Mg3ZnTe4 (space group No. 121), temperature: 300
functional: Boltzmann equation in r²SCAN
κl,avg at T = 300 K (r²SCAN): 12.1 W/m·K
300 K lattice thermal conductivity (LTC) in the lowest-κ direction from r2SCAN Boltzmann transport calculations: 12.04 W/m·K
κL,max/κL,min at 300 K (r2SCAN, BTE): 1.01
average phonon linewidth-to-frequency ratio at 300 K from the Boltzmann transport equation with r2SCAN: 0.92 %
relative coherence contribution to the lattice thermal conductivity at 300 K (BTE, r2SCAN): 0.73 %

BePd2S3 (space group P-4m2), temperature: 300
functional: Boltzmann equation in r²SCAN
κl,avg at T = 300 K (r²SCAN): 29.2 W/m·K
300 K lattice thermal conductivity (LTC) in the lowest-κ direction from r2SCAN Boltzmann transport calculations: 9.18 W/m·K
κL,max/κL,min at 300 K (r2SCAN, BTE): 4.27
average phonon linewidth-to-frequency ratio at 300 K from the Boltzmann transport equation with r2SCAN: 0.37 %
relative coherence contribution to the lattice thermal conductivity at 300 K (BTE, r2SCAN): 0.33 %